Calculated properties

Compound  Symmetry  Functional  Remark  Result
CsMnCrF6  P312  r2SCAN+U  -  magnetic moment 8.00 μB/formula unit
Ca5Bi3Cl  P6_3/mcm  DFT (r2SCAN)  -  total moment μ_tot 0.00 μB per formula unit
CsIrGe  I4/mmm  DFT (r2SCAN)  -  total moment μ_tot 0.00 μB per formula unit
Mg6SbAsN2  P4/mmm  hybrid DFT (HSE06)  -  net magnetisation per formula unit 0.00 μB
Mn2RhCl6  Pnnm  r2SCAN+rVV10  -  total spin moment 0.00 μB per formula unit
Ga2TeF4  C2/c  r2SCAN+rVV10  -  total magnetic moment per formula unit 0.00 μB
SrSbI  P4/nmm  r2SCAN+rVV10  -  total spin moment per formula unit 0.00 μB
Fe2Co5Ni5  C2/m  BEEF-vdW  -  magnetic moment per formula unit 16.39 μB
Ag2InAlSe4  I-4  HSE06+D3  -  net moment per formula unit 0.00 μB
LaFe3O6  P3m1  DFT-PBEsol  not the ground state  magnetic moment per formula unit 14.64 μB
LaPt3Au2  R3m  DFT (LDA)  -  net moment 0.00 μB/formula unit
Nb2Co  I4/mcm  DFT (r2SCAN)  -  total spin moment per formula unit 0.00 μB
Sr2SnS4  Pbam  DFT (r2SCAN)  -  magnetic moment per formula unit 0.00 μB
ScCo2Zn4  I4/mmm  DFT (r2SCAN)  -  total spin moment 0.00 μB/formula unit
Fe3GaO4F4  Pm  r2SCAN+U  -  magnetic moment 0.00 μB per formula unit
SrMoO4  P-4  DFT (r2SCAN)  -  magnetic moment 0.00 μB per formula unit
Mg5Te4S  I-4  r2SCAN+rVV10  -  magnetic moment 0.00 μB per formula unit
rhombohedral K2Sn2O3  R-3m  DFT (r2SCAN)  -  net magnetic moment 0.00 μB/formula unit
CaCd3Se4  P-43m  r2SCAN+rVV10  -  total spin moment per formula unit 0.00 μB
Rh3Co4Ti  Pmm2  MS0  another spin order may be lower  total magnetic moment per formula unit 4.71 μB
K2NaNiF6  Fm-3m  DFT (r2SCAN)  the magnetic order is undecided  total magnetic moment 0.00 μB/formula unit
FeGaO4  P2_1/c  vdW-DF-cx  not the ground state  total spin moment 2.99 μB/formula unit
CrNbF6  P-1  r2SCAN+U  -  net magnetisation per formula unit 0.00 μB
TlNi3ScHf3Te8  Cm  DFT (r2SCAN)  -  total spin moment 0.00 μB per formula unit
LaPrPt10  Immm  DFT (r2SCAN)  another spin order may be lower  magnetic moment 2.04 μB per formula unit
SnO  Cmcm  r2SCAN+rVV10  -  total magnetic moment 0.00 μB per formula unit
ThPtP  P-6m2  DFT-PBEsol  -  total moment μ_tot 0.00 μB per formula unit
Mn6GeGa  Amm2  DFT (LDA)  another spin order may be lower  net moment 8.23 μB/formula unit
CsPt9AgGeSb2  Amm2  DFT (r2SCAN)  -  total magnetic moment 0.00 μB/formula unit
PdNi  Fd-3m  DFT (r2SCAN)  -  magnetic moment per formula unit 1.15 μB
K3Cr(CN)6  P21/c  DFT (r2SCAN)  -  total spin moment per formula unit 3.00 μB
InMnBr3  R3m  DFT-PBEsol  not the ground state  magnetic moment 5.0 μB/formula unit